Calculated properties

- V<sub>3</sub>PdC in #12: r²SCAN formation energy -0.34 eV per atom
- Ti<sub>4</sub>NbRu<sub>3</sub> in #47: r²SCAN ρ × λ (worst axis) 15.8 ×10⁻¹⁶ Ω m²
- PbTeS<sub>3</sub> in #62: r²SCAN+rVV10 ΔE<sub>hull</sub> 17 meV per atom, crystal binding energy relative to isolated atoms 3.22 eV per atom, volumetric mass density 5.82 g/cc, spin-orbit-corrected formation energy per atom -0.200 eV per atom
- Cs2LiScCl6 in R-3m, interstitial Li, in the growth that favours it most: r²SCAN+rVV10 with HSE06 band edges (remark: further charges may be stable) midgap formation energy -0.93 eV
- Bi<sub>2</sub>GeO<sub>5</sub> in #8: r²SCAN electron DOS effective mass 0.58 m_0, N<sub>c</sub> at room temperature 1.1e+19 per cm³, gap to the next-higher conduction band 1.64 eV, hole effective mass m<sub>p</sub>* 2.7 m_0, effective hole mass for density of states calculations 3.3 m_0, valence band effective density of states N<sub>v</sub> at room temperature 1.5e+20 per cm³
- ScTiGa2 in P4/mmm: r²SCAN main component V<sub>zz</sub> of the EFG tensor at Sc 0.02 ×10²¹ V/m², main component V<sub>zz</sub> of the EFG tensor at Ti 2.76 ×10²¹ V/m², EFG asymmetry (Ti) 0.00, size of the Ti NMR quadrupolar coupling C<sub>Q</sub> 16.5 MHz, highest nuclear quadrupole resonance frequency of titanium 3.53 MHz, main component V<sub>zz</sub> of the EFG tensor at Ga -8.61 ×10²¹ V/m²
- Rh<sub>3</sub>Ir<sub>2</sub>Pt<sub>4</sub> in #12: r²SCAN N(E<sub>F</sub>) with SOC 1.38 per eV per atom, E<sub>coh</sub> (SOC) 5.46 eV per atom
- TaNbO<sub>5</sub> in #9, at 600 K: r²SCAN κ<sub>L</sub> along a in a single 100 nm grain 2.0 W/(m K), grain-interior phonon thermal conductivity parallel to b at 100 nm grain size 1.7 W/(m K), intragrain lattice thermal conductivity along c for a grain size of 100 nm 1.4 W/(m K)
- Mg<sub>2</sub>Rh<sub>5</sub>GaP<sub>2</sub> in #127: r²SCAN Rh 4d partial density of states at the Fermi level per eV per Rh atom 0.33, Ga 4s partial density of states at the Fermi level per eV per Ga atom 0.029, Ga 4p partial density of states at the Fermi level per eV per Ga atom 0.25, P 3p partial density of states at the Fermi level per eV per P atom 0.20
- PbSe<sub>3</sub> in #11: r²SCAN+rVV10 ΔE<sub>hull</sub> 93 meV per atom, crystal binding energy relative to isolated atoms 3.04 eV per atom, volumetric mass density 6.25 g/cc, spin-orbit-corrected formation energy per atom -0.198 eV per atom
- Sr<sub>3</sub>Mg<sub>3</sub>In<sub>8</sub> in #71: r²SCAN average partial charge on strontium by Bader partitioning 1.33 e, average partial charge on magnesium by Bader partitioning 1.07 e, average partial charge on indium by Bader partitioning -0.90 e
- BaAu<sub>2</sub>Ga<sub>2</sub> in #129: r²SCAN volumetric mass density 9.74 g/cc